Simulation summary

PBEsol on HSE06 bands + spin-orbit coupling run on 1T-PtS2 (#164), holes (remark: Along at least one direction, the mobility isn't converged) finished: effective density of states N_eff at room temperature = 16 ×10¹⁹ per cm³, S (model, 1e18 cm⁻³, 300 K) = 570 μV/K, highest model-predicted power factor (PF) at room temperature = 19 μW/(cm K²), ion-clamped dielectric constant = 13.8, static dielectric constant = 14.9, phonon cutoff energy = 44 meV